First-principles data

With PBEsol+D3(BJ), we obtain for rock-salt strontium monosulfide [Fm-3m, #225] a cell volume V (8 atoms) of 205.8 Å³.
With DFT-r2SCAN, we obtain for B4NAs2Bi [I-4, #82] a cell volume V of 205.5 Å³ and a number of formula units Z of 2.
With DFT-PBEsol, we obtain for HfTaW2Si4C8 [Cm, #8] a volume of the unit cell of 382.7 Å³ and a number of atoms in the cell of 32.
Calculations on Sc4Zr2Nb4GeC8 [P2/m] with DFT-r2SCAN yield a volume of the unit cell (Z = 1) of 263.0 Å³.